{"compound": "tetragonal TaSiTe", "space_group": "P4/nmm", "method": "r2SCAN+rVV10", "formation energy ΔEcp relative to the most competing phases [meV/atom]": 57, "DOS at EF [per eV per atom]": 0.39}
{"compound": "tetragonal AlBN2", "space_group": "P-4m2", "system": "+4.5% biaxial strain parallel to (001)", "method": "PET-MAD-S 1.6 (machine-learned potential)", "energy relative to the unstrained structure [meV/atom]": 46.86, "mean in-plane stress σ∥ (positive = tensile) [GPa]": 19.26}
{"compound": "CaWN3", "space_group": "C2/m", "method": "r2SCAN meta-GGA", "total magnetic moment per atom [μB/atom]": 0.0}
{"compound": "orthorhombic antimony telluroiodide", "space_group": "Pnma", "method": "r2SCAN, of the electrons alone, at long wavelengths", "n_max − n_min": 0.813, "index of refraction (n)": 3.350}
{"compound": "tetragonal BiOBr", "space_group": "P4/nmm", "method": "G0W0 with spin-orbit coupling", "theoretical electronic band gap [eV]": 3.2, "experiment": "optical gap = 2.63 eV (powder, undoped solvothermal microspheres)"}
{"compound": "trigonal Y2ThC3", "space_group": "P-3m1", "method": "r2SCAN meta-GGA", "mean atomic volume [A^3/atom]": 17}
{"compound": "monoclinic Hf5Sn2Te3Se9", "space_group": "Cm", "method": "r2SCAN+rVV10", "mean atomic volume [A^3/atom]": 28}
{"compound": "hexagonal Sc3Mn3SiAs2", "space_group": "P-62m", "method": "r2SCAN meta-GGA", "mean atomic volume [A^3/atom]": 16}